Simulation summary

Calculations on BaMn2BiAs (#107) with GGA-PBEsol (remark: not the ground state) yield a magnetic moment of 4.34 μB per formula unit.
With r2SCAN meta-GGA, we obtain for RbMo2O4 (#11) a magnetic moment of 0.00 μB per formula unit.
Calculations on TiAl7 (#225) with r2SCAN meta-GGA yield a magnetic moment of 0.00 μB per formula unit.
Calculations on eta-Ti3Zn3O with r2SCAN meta-GGA yield a magnetic moment of 0.00 μB per formula unit.
With r2SCAN+rVV10, we obtain for Sc2CoAgSn2 (#156) a magnetic moment of 0.00 μB per formula unit.
With r2SCAN meta-GGA, we obtain for MnFe3Al4 (#123) a magnetic moment of 0.52 μB per formula unit.
With r2SCAN+U, we obtain for mullite-type Bi2Fe2Al2O9 a magnetic moment of 0.00 μB per formula unit.
With r2SCAN+rVV10, we obtain for In2Te2S (#44) a magnetic moment of 0.00 μB per formula unit.
With r2SCAN meta-GGA, we obtain for MoCo3Ni3 (#11) (remark: the magnetic order is undecided) a magnetic moment of 5.52 μB per formula unit.
Calculations on ZnSeBr4 (#82) with r2SCAN meta-GGA yield a magnetic moment of 0.00 μB per formula unit.
Calculations on LaGaSe2 (#6) with HSE06+D3 yield a magnetic moment of 0.00 μB per formula unit.
Calculations on Mo3Sb7 (#229) with HSE06 hybrid DFT yield a magnetic moment of 0.00 μB per formula unit.
Calculations on Co3NiAlSi3 (#1) with r2SCAN meta-GGA yield a magnetic moment of 0.00 μB per formula unit.
Calculations on ReGa (#129) with GGA-PBE yield a magnetic moment of 0.00 μB per formula unit.
Calculations on Cs6PdH2 (#164) with r2SCAN+rVV10 (remark: the magnetic order is undecided) yield a magnetic moment of 0.61 μB per formula unit.
With GGA-PBEsol, we obtain for L10 NiPd (#123) a magnetic moment of 1.08 μB per formula unit.
With r2SCAN meta-GGA, we obtain for SrV3O8 (#8) (remark: the magnetic order is undecided) a magnetic moment of 1.00 μB per formula unit.
With r2SCAN meta-GGA, we obtain for MgHgZn2S4 (#121) a magnetic moment of 0.00 μB per formula unit.
Calculations on LaTa3O9 (#62) with r2SCAN meta-GGA yield a magnetic moment of 0.00 μB per formula unit.
Calculations on Cu2ZnBSe3Cl (Pmn21) with HSE06 hybrid DFT yield a magnetic moment of 0.00 μB per formula unit.
With r2SCAN meta-GGA, we obtain for CaPdF4 (I41/a) a magnetic moment of 0.00 μB per formula unit.
With r2SCAN meta-GGA, we obtain for Pu2(CN2)3 (C2/m) a magnetic moment of 0.00 μB per formula unit.
With GGA-PBEsol, we obtain for Sr2FeMoSe6 (Fm-3m) (remark: another spin order may be lower) a magnetic moment of 4.55 μB per formula unit.
Calculations on BaMg4Ag2Zn (R-3m) with r2SCAN meta-GGA yield a magnetic moment of 0.00 μB per formula unit.